Q: What does RPBE give for KMoO3 in Pm-3m (compare: mixture)?
A: The volume V from the Hammer–Hansen–Nørskov functional (RPBE) is 12.62 Å3/atom, the RPBE enthalpy of formation ΔH_f at 0 K is -1.833 eV atom⁻¹ and the maximum atomic moment m_max at the RPBE level is 0.00 μ_B.